Calculated properties

* rhombohedral AgPaO₃ (space group R3̄c, #167): r2SCAN total magnetic moment 0.00 μB per formula unit
* monoclinic praseodymium diphosphide (space group P2₁/c, #14): r2SCAN+rVV10 (remark: 4f moments left out) total magnetic moment 0.00 μB per formula unit
* tetragonal V₉InSn₂ (space group P4/mmm, #123): r2SCAN total magnetic moment 0.00 μB per formula unit
* hexagonal CsCo₂₄Ge₂₆ (space group P6̄2m, #189): r2SCAN total magnetic moment 0.00 μB per formula unit